Simulation summary

BLYP predicts that Cs2AgSbCl6 double perovskite (Fm-3m) has a conventional cell volume of 1368 Å³ and a number of atoms in the cell of 40.